Simulation summary

Formula, Space group, Method, Remark, Total spin moment [μB/formula unit]
Be2Si2AsP3, C2, r²SCAN, -, 0.00
InPt7Ca2As3, I-4m2, r²SCAN, -, 0.00
ZnICl, I212121, r²SCAN, -, 0.00
NaTeOF5, P1, r2SCAN+rVV10, -, 0.00
AlSi6, Cmmm, r²SCAN, -, 0.00
Sc2ZrCl4, C2/m, r²SCAN, -, 0.00
FeBiSe, P21/c, r²SCAN, -, 0.00
MgTmLa2, Fm-3m, GGA-PBE, 4f moments left out, 0.00
half-Heusler CoNbSb, -, r2SCAN+rVV10, -, 0.98
Ti3PO2, Cmcm, GGA-PBE, -, 0.00
V4Al2O13, C2/m, r2SCAN+U, -, 0.00
Mn6NdGe6, P6/mmm, GGA-PBE, other calculations of this phase find no net moment, 14.51
K2Co2O3, C2, r2SCAN+U, -, 0.00
Ra2GdNpO6, Fm-3m, r²SCAN, -, 0.00
Rb2SnAs2, Ibam, r2SCAN+rVV10, -, 0.00
NiCoGe, Pnma, r²SCAN, -, 0.00
Mo2Fe3Co, P63/mmc, GGA-PBEsol, -, 3.16
NdSrBaSbO6, F-43m, r²SCAN, 4f moments left out, 0.00
RhCsS2, R3m, GGA-PBE, -, 0.00
KCu3S2, C2/m, r2SCAN+rVV10, -, 0.00
RhPtO4, P2/m, r²SCAN, -, 1.00
KMnCl3, Pm-3m, PBEsol+U, -, 0.00
Al2Tc2Ge, P3m1, r²SCAN, -, 1.27
Pu2AcK3O9, P3m1, r²SCAN, -, 2.00
PtCo4Rh2, R3m, vdW-DF2, another spin order may be lower, 7.48
AlNi6Ru, P4/mmm, GGA-PBE, another spin order may be lower, 3.64
YAgAl, P-62m, r²SCAN, -, 0.00
FeBa2O3, P-3m1, r2SCAN+U, the magnetic order is undecided, 4.00
Ru2KP2, I4/mmm, GGA-PBE, -, 0.00
NiPt6Si, P4/mmm, WC, -, 0.00
B3P, R-3m, r²SCAN, -, 0.00
Heusler AlNbCo2, -, r²SCAN, -, 2.0